DFT results

compound & symmetry & theory & field gradient Vzz (Ag) [×10²¹ V/m²] & field gradient's asymmetry (Ag) \\
\hline
Mg$_{5}$AgIn$_{8}$ & I$\bar{4}$ & r2SCAN & -2.02 & 0.00 \\